At the DFT-PBEsol level, Nb3Si2 in P4/mbm shows a cell volume of 156.1 Å³ and a number of atoms in the cell of 10.
According to r²SCAN+U, KNpSnBr6 in P-31c has a cell volume (18 atoms) of 703.6 Å³.
At the PET-OMAD-S (machine-learned potential) level, MoZrCN in P4/mmm shows a cell volume (4 atoms) of 44.08 Å³.
At the PBEsol+D3(BJ) level, Cd2Sn2SiO8 in C2/m shows a cell volume (Z = 2) of 328.7 Å³.